Crystal, Symmetry, System, Theory, Binding energy shift [eV], Initial state part of the shift [eV], Screening part of the shift [eV]
Ba₅Ge₃F, "I4/mcm, #140", "F 1s core-level photoemission, reference: LiF, in space group 225", DFT (r2SCAN), 3.55, 5.86, -2.31